Crystal; Space group; Theory; D(E_F) with spin-orbit interaction [per eV per atom]
CoPt2Te6; C2/m; r²SCAN+rVV10; 0.22